Simulation summary

[r2SCAN+U+V (U and V by linear response)] CrAsS3 (C2/m, No. 12), element: Cr: largest atomic magnetic moment from r²SCAN+U+V = 3.06 μB
[HSE06] Rb2PdCrS4 (Fddd, No. 70): calculated bandgap = 1.13 eV
[r2SCAN+U] SrBiCoRuO6 (Pc, No. 7): highest spin moment in any atom-centred sphere = 2.59 μB, energy of the lowest competing magnetic order relative to the lowest altermagnetic order = -7.1 meV per magnetic atom
[PBEsol] LiCu2BiS4 (I-42m), +1.5% biaxial strain in the (001) plane, other dimensions held: softest optical mode frequency at q = 0 (negative if unstable) = 69.37 cm-1
[r2SCAN] Fe4GaS8 (F-43m): magnetic moment = 0.54 μ_B/atom
[r2SCAN+rVV10] MgPtTe (F-43m, No. 216), (100) surface plane: surface formation energy = 0.93 J m-2
[r2SCAN+rVV10] amorphous Si62Al18P13Mg7 oxide (remark: a learned potential made the glass; this method failed its lab check; its conductivities tend to be low): 100 K thermal conductivity by the Allen-Feldman (AF) method = 0.448 W m⁻¹ K⁻¹, 150 K thermal conductivity by the Allen-Feldman (AF) method = 0.620 W m⁻¹ K⁻¹, 200 K thermal conductivity by the Allen-Feldman (AF) method = 0.740 W m⁻¹ K⁻¹, 250 K thermal conductivity by the Allen-Feldman (AF) method = 0.827 W m⁻¹ K⁻¹, 400 K thermal conductivity by the Allen-Feldman (AF) method = 0.982 W m⁻¹ K⁻¹, 500 K thermal conductivity by the Allen-Feldman (AF) method = 1.04 W m⁻¹ K⁻¹
[HSE06] BaCuF5 (Immm): calculated min. direct gap = 2.47 eV, calculated band gap including spin-orbit coupling = 2.47 eV
[r2SCAN] Fe13Ge3 (Pm-3m, No. 221), (310) surface plane: surface formation energy = 2.03 J m-2
[r2SCAN+rVV10] a-S62Ge38 (remark: a learned potential made the glass): harmonic vibrational heat capacity per unit mass at 500 K = 0.503 kJ/(kg K), harmonic vibrational heat capacity per unit mass at 600 K = 0.509 kJ/(kg K)
[r2SCAN+rVV10 shifted to the HSE06 gap] Sr17Ta10S42 (P1, No. 1): n (λ = 589 nm, E at 22° to c) = 2.54, index of refraction at 40° to the a-axis for a wavelength of 589 nm = 2.57, n(589 nm) at 39° from the b axis = 2.59
[rVV10] ZnSbP (P3m1, No. 156), constrained to the HgSbP lattice: nearest-neighbor distance averaged over all atoms = 2.831 Å, ⟨d_NN⟩ (Zn site, 12-fold coordination) = 3.685 Å
[r2SCAN with HSE06 band edges] Y2O2Te (yttrium oxytelluride) (I4/mmm, No. 139), fluorine-for-oxygen substitution (remark: further charges may be stable): (+1/0) CTL above the VBM = 1.60 eV, (+1/0) CTL below the CBM = 0.05 eV
[r2SCAN] Sr2ZnTaO6 (P21/c, No. 14): average Sr Bader charge = 1.64 e, average Zn Bader charge = 1.49 e, average Ta Bader charge = 2.93 e, average O Bader charge = -1.28 e
[r2SCAN] antiperovskite Co3ZnC, (111) surface plane, Co3Zn termination above C: electron work function = 4.82 eV
[PBEsol] CaMgSbI, 2D form: calculated width of the largest electronic gap close to E_F = 1.483 eV, calculated gap between the highest occupied and lowest unoccupied levels = 1.483 eV